| compound | symmetry | system | functional | remark | result |
|---|---|---|---|---|---|
| N<sub>2</sub>TiV | #166 | [11-20] axis strained uniaxially by +1.2% | r²SCAN | - | c-axis lattice parameter 14.35 Å; ρ 5.766 g/cc; average nearest-neighbor distance 2.079 Å; minimum first-shell distance around Ti 2.088 Å; maximum first-shell bond length around titanium 2.100 Å; average strain perpendicular to the loading direction -0.304 % |
| BeSb<sub>2</sub>Si | #122 | - | r2SCAN and r2SCAN+rVV10 | - | maximum polar-mode LO frequency ω<sub>LO</sub> 503 cm⁻¹ |
| ordered GeSe<sub>0.875</sub>S<sub>0.125</sub> | #2 | T/K = 600 | r2SCAN+rVV10 | - | median group velocity v<sub>g</sub> of the heat carriers in the most thermally resistive direction 1.2 km/s; median τ<sub>ph</sub> (heat carriers, lowest-κ direction) 16 ps |
| amorphous Ti72Ta14Te14 oxide | - | - | r2SCAN+rVV10 | a learned potential made the glass | mass density 4.878 g/cc; elastic modulus 112.256 GPa; average cation coordination number 5.399; average bond length 1.944 Å; formation energy relative to the pure elements -2.950 eV per atom |